First-principles data

According to hybrid DFT (HSE06), GeSiH2 (space group P-3m1) has a cell volume per atom of 20 Å3/atom.